Computed values

Compound; Space group; System; Theory; Remark; Result; experimental value
Mg2GaSi; Amm2; -1.5% uniaxial strain parallel to [100]; SevenNet-l3i5 (machine-learned potential); -; lowest Γ-point phonon frequency excluding acoustic modes (imaginary reported as negative) 90.25 1/cm; -
monoclinic ZrO2; P21/c; at 10 gigapascals; PBEsol; -; "lowest Γ-point phonon frequency excluding acoustic modes (imaginary reported as negative) 184.1 1/cm; directionally averaged lattice thermal conductivity κL at 300 K 16.11 W/m-K; κl,avg (300 K, no isotope scattering) 16.33 W/m-K"; ZrO2 (monoclinic, P21/c): thermal conductivity = 7.1 W/(m K) (ceramic, 298 K, undoped)
Ba2ScBiO6; R-3; -; r2SCAN; doubtful; "lowest Γ-point phonon frequency excluding acoustic modes (imaginary reported as negative) 34.37 1/cm; average ε∞ 4.638; orientationally averaged refractive index in the long-wavelength limit 2.154"; -
Y2Cu4Bi5; I4/mmm; -; PET-OMAD-S (machine-learned potential); -; lowest Γ-point phonon frequency excluding acoustic modes (imaginary reported as negative) -52.34 1/cm; -
hcp Au; P63/mmc; -; SG4; -; lowest Γ-point phonon frequency excluding acoustic modes (imaginary reported as negative) 42.45 1/cm; -
Ir2Hg5; C2/m; in the Ir2Ag5 lattice; PBEsol; -; lowest Γ-point phonon frequency excluding acoustic modes (imaginary reported as negative) 67.27 1/cm; -
Sc2C; P-3m1; (0001) in-plane biaxial strain of +1%; LDA; -; lowest Γ-point phonon frequency excluding acoustic modes (imaginary reported as negative) 213.8 1/cm; -
SiC; P-3m1; -; GFN1-xTB (tight binding); -; lowest Γ-point phonon frequency excluding acoustic modes (imaginary reported as negative) 160.5 1/cm; -
RbO2Cl; Cmcm; sheared by +1.8% between the [001] and [100] axes; r²SCAN+D4; -; "lowest Γ-point phonon frequency excluding acoustic modes (imaginary reported as negative) 26.11 1/cm; average ε∞ 2.485; orientationally averaged refractive index in the long-wavelength limit 1.576"; -
IrPd3; Pm-3m; -; vdW-DF-cx; -; lowest Γ-point phonon frequency excluding acoustic modes (imaginary reported as negative) 145.7 1/cm; -
AgCuCdSiS4; I-4; -; r2SCAN; -; "lowest Γ-point phonon frequency excluding acoustic modes (imaginary reported as negative) 45.72 1/cm; directionally averaged lattice thermal conductivity κL at 300 K 1.623 W/m-K; 300 K lattice thermal conductivity (LTC) transverse to the c axis 1.750 W/m-K; c-axis component of the lattice thermal conductivity tensor at 300 K 1.369 W/m-K; κl,avg (300 K, no isotope scattering) 1.629 W/m-K"; -
ordered HgSe0.8Te0.2; R3m; -; r2SCAN; -; lowest Γ-point phonon frequency excluding acoustic modes (imaginary reported as negative) 15.01 1/cm; -
MgLa2SiO6; I4/m; (001) in-plane biaxial strain of -2.4%; r2SCAN; -; "lowest Γ-point phonon frequency excluding acoustic modes (imaginary reported as negative) 82.37 1/cm; average ε∞ 4.381; orientationally averaged refractive index in the long-wavelength limit 2.093; linear birefringence (e-ray index minus o-ray index) 0.047"; -
Ir5Al4Ge; P4/mmm; -2% uniaxial strain parallel to [110]; PBEsol; -; lowest Γ-point phonon frequency excluding acoustic modes (imaginary reported as negative) 37.54 1/cm; -
KSe; P63/mmc; in the KTe lattice; PET-OMat-S (machine-learned potential); -; lowest Γ-point phonon frequency excluding acoustic modes (imaginary reported as negative) 23.50 1/cm; -
Zr4N3; R-3m; -; PBEsol; -; lowest Γ-point phonon frequency excluding acoustic modes (imaginary reported as negative) 65.24 1/cm; -
TiIrNiGe; I-4m2; -; PET-OMat-S (machine-learned potential); -; lowest Γ-point phonon frequency excluding acoustic modes (imaginary reported as negative) 128.6 1/cm; -
Au2Bi2O2SSe; P4mm; -; vdW-DF2; -; lowest Γ-point phonon frequency excluding acoustic modes (imaginary reported as negative) -119.3 1/cm; -
Cr2MoVN4; P3m1; +2.4% biaxial strain in the (0001) plane; r2SCAN; -; lowest Γ-point phonon frequency excluding acoustic modes (imaginary reported as negative) 153.2 1/cm; -
Ga2AlN3; P3m1; -1.5% uniaxial strain parallel to [0001]; r2SCAN; -; "lowest Γ-point phonon frequency excluding acoustic modes (imaginary reported as negative) 127.7 1/cm; directionally averaged lattice thermal conductivity κL at 300 K 145.7 W/m-K; 300 K lattice thermal conductivity (LTC) transverse to the c axis 162.7 W/m-K; c-axis component of the lattice thermal conductivity tensor at 300 K 111.7 W/m-K; κl,avg (300 K, no isotope scattering) 163.2 W/m-K"; -
Cd7S3SeTe3; R3m; -; r2SCAN; -; lowest Γ-point phonon frequency excluding acoustic modes (imaginary reported as negative) 17.35 1/cm; -
FeS; P63/mmc; -; HSE06; -; lowest Γ-point phonon frequency excluding acoustic modes (imaginary reported as negative) 162.0 1/cm; -
Al3Ga2Sb2As3; Cm; (001) in-plane biaxial strain of +1%; r2SCAN; -; lowest Γ-point phonon frequency excluding acoustic modes (imaginary reported as negative) 57.76 1/cm; -
ordered Sn0.5Si0.5O2; P2221; -; MACE-MPA-0 (machine-learned potential); -; lowest Γ-point phonon frequency excluding acoustic modes (imaginary reported as negative) 21.63 1/cm; -